DFT results

| formula | symmetry | functional | result | experiment |
|---|---|---|---|---|
| CrMgN2 | P63/mmc | r2SCAN meta-GGA | heat capacity Cv at 50 K 1.2 J/(mol K); heat capacity Cv at 100 K 12.4 J/(mol K); heat capacity Cv at 200 K 44.0 J/(mol K); heat capacity Cv at 298 K 65.6 J/(mol K); heat capacity Cv at 600 K 88.8 J/(mol K); heat capacity Cv at 1000 K 95.6 J/(mol K) | - |
| 2H-cuprous aluminate (CuAlO2) | - | r2SCAN meta-GGA | heat capacity Cv at 50 K 9.6 J/(mol K); heat capacity Cv at 100 K 24.0 J/(mol K); heat capacity Cv at 200 K 51.6 J/(mol K); heat capacity Cv at 298 K 70.0 J/(mol K); heat capacity Cv at 600 K 90.4 J/(mol K); heat capacity Cv at 1000 K 96.0 J/(mol K) | - |
| BiInS2 | R-3m | r2SCAN+rVV10 | heat capacity Cv at 50 K 48.8 J/(mol K); heat capacity Cv at 100 K 78.0 J/(mol K); heat capacity Cv at 200 K 93.2 J/(mol K); heat capacity Cv at 298 K 96.8 J/(mol K); heat capacity Cv at 600 K 98.8 J/(mol K); heat capacity Cv at 1000 K 99.6 J/(mol K) | - |
| MnO6Sr2W | P21/c | r2SCAN+U | heat capacity Cv at 50 K 42 J/(mol K); heat capacity Cv at 100 K 101 J/(mol K); heat capacity Cv at 200 K 169 J/(mol K); heat capacity Cv at 298 K 202 J/(mol K); heat capacity Cv at 600 K 235 J/(mol K); heat capacity Cv at 1000 K 244 J/(mol K) | - |
| AgCs2F4 | Cmce | r2SCAN meta-GGA | heat capacity Cv at 50 K 72.1 J/(mol K); heat capacity Cv at 100 K 118.3 J/(mol K); heat capacity Cv at 200 K 152.6 J/(mol K); heat capacity Cv at 298 K 163.1 J/(mol K); heat capacity Cv at 600 K 171.5 J/(mol K); heat capacity Cv at 1000 K 173.6 J/(mol K) | - |
| Y3Ag2Al7 | R-3m | r2SCAN meta-GGA | heat capacity Cv at 50 K 65 J/(mol K); heat capacity Cv at 100 K 163 J/(mol K); heat capacity Cv at 200 K 248 J/(mol K); heat capacity Cv at 298 K 275 J/(mol K); heat capacity Cv at 600 K 293 J/(mol K); heat capacity Cv at 1000 K 296 J/(mol K) | - |
| AlLiP2S6 | C2/c | r2SCAN+rVV10 | heat capacity Cv at 50 K 36 J/(mol K); heat capacity Cv at 100 K 100 J/(mol K); heat capacity Cv at 200 K 175 J/(mol K); heat capacity Cv at 298 K 208 J/(mol K); heat capacity Cv at 600 K 237 J/(mol K); heat capacity Cv at 1000 K 245 J/(mol K) | - |
| As2BaZn2 | P-3m1 | r2SCAN meta-GGA | heat capacity Cv at 50 K 50.5 J/(mol K); heat capacity Cv at 100 K 93.5 J/(mol K); heat capacity Cv at 200 K 115.5 J/(mol K); heat capacity Cv at 298 K 120.5 J/(mol K); heat capacity Cv at 600 K 123.5 J/(mol K); heat capacity Cv at 1000 K 124.5 J/(mol K) | - |
| FrCmCl4 | P-1 | r2SCAN+rVV10 | heat capacity Cv at 50 K 1.37 k_B per atom; heat capacity Cv at 100 K 2.23 k_B per atom; heat capacity Cv at 200 K 2.75 k_B per atom; heat capacity Cv at 298 K 2.89 k_B per atom; heat capacity Cv at 600 K 2.97 k_B per atom; heat capacity Cv at 1000 K 2.99 k_B per atom | - |
| Han purple (BaCuSi2O6) | I41/acd | r2SCAN meta-GGA | heat capacity Cv at 50 K 36 J/(mol K); heat capacity Cv at 100 K 77 J/(mol K); heat capacity Cv at 200 K 135 J/(mol K); heat capacity Cv at 298 K 171 J/(mol K); heat capacity Cv at 600 K 220 J/(mol K); heat capacity Cv at 1000 K 237 J/(mol K) | - |
| Ag2AsS4Tl | I222 | r2SCAN meta-GGA | heat capacity Cv at 50 K 91.2 J/(mol K); heat capacity Cv at 100 K 134.4 J/(mol K); heat capacity Cv at 200 K 172.8 J/(mol K); heat capacity Cv at 298 K 185.6 J/(mol K); heat capacity Cv at 600 K 196.0 J/(mol K); heat capacity Cv at 1000 K 198.4 J/(mol K) | - |
| Ge2MgO7Sr2 | P-421m | r2SCAN meta-GGA | heat capacity Cv at 50 K 48 J/(mol K); heat capacity Cv at 100 K 110 J/(mol K); heat capacity Cv at 200 K 186 J/(mol K); heat capacity Cv at 298 K 227 J/(mol K); heat capacity Cv at 600 K 275 J/(mol K); heat capacity Cv at 1000 K 290 J/(mol K) | - |
| Ac2Ce2O7 | Fd-3m | r2SCAN meta-GGA | heat capacity Cv at 50 K 54 J/(mol K); heat capacity Cv at 100 K 122 J/(mol K); heat capacity Cv at 200 K 202 J/(mol K); heat capacity Cv at 298 K 235 J/(mol K); heat capacity Cv at 600 K 263 J/(mol K); heat capacity Cv at 1000 K 271 J/(mol K) | - |
| EuFMnSb | P4/nmm | r2SCAN meta-GGA | heat capacity Cv at 50 K 36.0 J/(mol K); heat capacity Cv at 100 K 68.4 J/(mol K); heat capacity Cv at 200 K 89.6 J/(mol K); heat capacity Cv at 298 K 94.8 J/(mol K); heat capacity Cv at 600 K 98.4 J/(mol K); heat capacity Cv at 1000 K 99.2 J/(mol K) | - |
| CuS4SbSn | Imma | r2SCAN meta-GGA | heat capacity Cv at 50 K 52.5 J/(mol K); heat capacity Cv at 100 K 107.8 J/(mol K); heat capacity Cv at 200 K 150.5 J/(mol K); heat capacity Cv at 298 K 163.1 J/(mol K); heat capacity Cv at 600 K 171.5 J/(mol K); heat capacity Cv at 1000 K 173.6 J/(mol K) | - |
| Rh(SO4)F | P-1 | r2SCAN meta-GGA | heat capacity Cv at 50 K 14.7 J/(mol K); heat capacity Cv at 100 K 43.4 J/(mol K); heat capacity Cv at 200 K 86.8 J/(mol K); heat capacity Cv at 298 K 113.4 J/(mol K); heat capacity Cv at 600 K 151.2 J/(mol K); heat capacity Cv at 1000 K 165.2 J/(mol K) | - |
| sulfur (S) | P3221 | r2SCAN+rVV10 | heat capacity Cv at 50 K 7.4 J/(mol K); heat capacity Cv at 100 K 12.8 J/(mol K); heat capacity Cv at 200 K 19.0 J/(mol K); heat capacity Cv at 298 K 21.7 J/(mol K); heat capacity Cv at 600 K 24.0 J/(mol K); heat capacity Cv at 1000 K 24.6 J/(mol K) | S (orthorhombic, Fddd): heat capacity 22.64 J/(mol K) (298.15 K) |
| rubidium dichromate (Rb2Cr2O7) | C2/c | r2SCAN meta-GGA | heat capacity Cv at 50 K 78 J/(mol K); heat capacity Cv at 100 K 125 J/(mol K); heat capacity Cv at 200 K 177 J/(mol K); heat capacity Cv at 298 K 206 J/(mol K); heat capacity Cv at 600 K 248 J/(mol K); heat capacity Cv at 1000 K 264 J/(mol K) | - |
| Cu2SSe2Sn | Cmc21 | r2SCAN meta-GGA | heat capacity Cv at 50 K 54.0 J/(mol K); heat capacity Cv at 100 K 100.8 J/(mol K); heat capacity Cv at 200 K 133.2 J/(mol K); heat capacity Cv at 298 K 141.6 J/(mol K); heat capacity Cv at 600 K 147.6 J/(mol K); heat capacity Cv at 1000 K 148.8 J/(mol K) | - |
| Ga2SiTe | I-42d | r2SCAN+rVV10 | heat capacity Cv at 50 K 32.0 J/(mol K); heat capacity Cv at 100 K 60.0 J/(mol K); heat capacity Cv at 200 K 83.6 J/(mol K); heat capacity Cv at 298 K 91.6 J/(mol K); heat capacity Cv at 600 K 97.6 J/(mol K); heat capacity Cv at 1000 K 98.8 J/(mol K) | - |
| Ag2F6Hf | P-62m | r2SCAN meta-GGA | heat capacity Cv at 50 K 54.0 J/(mol K); heat capacity Cv at 100 K 106.2 J/(mol K); heat capacity Cv at 200 K 169.2 J/(mol K); heat capacity Cv at 298 K 195.3 J/(mol K); heat capacity Cv at 600 K 216.0 J/(mol K); heat capacity Cv at 1000 K 221.4 J/(mol K) | - |
| inverse spinel Zn2SnO4 | Imma | r2SCAN meta-GGA | heat capacity Cv at 50 K 20.3 J/(mol K); heat capacity Cv at 100 K 56.0 J/(mol K); heat capacity Cv at 200 K 109.2 J/(mol K); heat capacity Cv at 298 K 137.2 J/(mol K); heat capacity Cv at 600 K 163.1 J/(mol K); heat capacity Cv at 1000 K 170.1 J/(mol K) | - |
| AlBa2O6Ru | R-3m | r2SCAN meta-GGA | heat capacity Cv at 50 K 34 J/(mol K); heat capacity Cv at 100 K 84 J/(mol K); heat capacity Cv at 200 K 158 J/(mol K); heat capacity Cv at 298 K 196 J/(mol K); heat capacity Cv at 600 K 233 J/(mol K); heat capacity Cv at 1000 K 243 J/(mol K) | - |
| As3Ca3Y | P213 | r2SCAN meta-GGA | heat capacity Cv at 50 K 52.5 J/(mol K); heat capacity Cv at 100 K 117.6 J/(mol K); heat capacity Cv at 200 K 156.8 J/(mol K); heat capacity Cv at 298 K 165.9 J/(mol K); heat capacity Cv at 600 K 172.2 J/(mol K); heat capacity Cv at 1000 K 173.6 J/(mol K) | - |